- Cs2F5OP in I4mm: r²SCAN (remark: doubtful: two programs disagree under PBEsol) density 3.842 g/cm³, lattice constant a 6.126 Å, lattice constant c 9.393 Å